Simulation summary

We ran HSE06 on NaCuS [Pnma] and found that its unit cell volume is 194.9 Å³, its number of atoms in the cell is 12 and its volume per atom is 16.24 Å³.
When Nb₄P₅ [I4/m, No. 87] is calculated with PET-OMat-S (machine-learned potential), the unit cell volume is 309.8 Å³ and the number of formula units Z is 2.
When HgZn3S2Te2 [P3m1] is calculated with Stillinger-Weber (force field), the volume of the conventional unit cell (8 atoms) is 201.1 Å³.
When La₃AlO [Pm3̄m, No. 221] is calculated with PBEsol, the unit cell volume is 122.7 Å³ and the number of formula units Z is 1.
We ran HSE06+D3(BJ) on Cu₂VTeS₃ [Cm, No. 8] and found that its unit-cell volume (Z = 2) is 283.9 Å³.
We ran SevenNet-l3i5 (machine-learned potential) on CoPd₃Si₄ [P4mm, No. 99] and found that its unit cell volume (8 atoms) is 110.2 Å³.
When Bi₂Mn₂O₃S₂ [I4̄m2, No. 119] is calculated with r2SCAN+rVV10, the unit-cell volume is 292.0 Å³ and the number of atoms in the cell is 18.
When BaCoO₂H [P4/mmm, No. 123] is calculated with PBEsol, the unit-cell volume is 56.46 Å³ and the number of atoms in the cell is 5.
We ran r2SCAN+D4 on Rh₃Al₄ [R3̄m, No. 166] and found that its conventional cell volume (hexagonal axes) is 303.7 Å³ and its number of atoms in the cell is 21.
When CoNi3Pt8 [Pm-3m] is calculated with SevenNet-0 (machine-learned potential), the unit-cell volume is 190.5 Å³, the number of formula units Z is 1 and the volume per atom is 15.87 Å³.
We ran r2SCAN+rVV10 on Rb₂PdBi₂ [Cmcm, No. 63] and found that its volume of the conventional unit cell is 725.4 Å³ and its number of atoms in the cell is 20.
We ran r2SCAN on MgHfAs₂ [Pnnm, No. 58] and found that its unit-cell volume (Z = 2) is 165.0 Å³ and its volume per atom is 20.63 Å³.
We ran MACE-MPA-0 (machine-learned potential) on Cu2GeSe3 [Cm] and found that its conventional cell volume is 537.3 Å³ and its number of atoms in the cell is 24.
When In₂TeO₆ [P321, No. 150] is calculated with r2SCAN+rVV10, the volume of the conventional unit cell is 330.5 Å³ and the number of atoms in the cell is 27.
When PrIrSi [P4/nmm, No. 129] is calculated with r2SCAN, the unit cell volume is 123.0 Å³, the number of formula units Z is 2 and the volume per atom is 20.50 Å³.
When W3Mo2 [Fmmm] is calculated with PBE, the volume of the conventional unit cell is 320.0 Å³, the number of formula units Z is 4 and the volume per atom is 16.00 Å³.
When Ta8Nb5 [P-1] is calculated with PBEsol, the unit cell volume (Z = 1) is 228.8 Å³.
When Ti₁₀Zn₈InGa [I4/mmm, No. 139] is calculated with SG4, the volume of the conventional unit cell is 612.1 Å³, the number of formula units Z is 2 and the volume per atom is 15.30 Å³.
When YSeO3F [P21/m] is calculated with PET-MAD-S 1.6 (machine-learned potential), the conventional cell volume is 200.9 Å³ and the number of formula units Z is 2.
We ran PBEsol on Ba₂Ag₂HfSe₄S [Cm, No. 8] and found that its unit cell volume is 502.1 Å³ and its number of formula units Z is 2.
We ran r2SCAN on MAX-phase Ti₂AlN and found that its cell volume V is 104.6 Å³ and its number of formula units Z is 2.
We ran PBE on Mo [Im-3m] and found that its unit cell volume (2 atoms) is 31.56 Å³.
When MgZnSi₂O₆ [R3, No. 146] is calculated with SevenNet-0 (machine-learned potential), the volume of the conventional unit cell (hexagonal axes, 30 atoms) is 275.8 Å³.
When Al₃In₂As₃Sb₂ [Cm, No. 8] is calculated with PET-OMAD-S (machine-learned potential), the unit cell volume is 547.4 Å³, the number of formula units Z is 2 and the volume per atom is 27.37 Å³.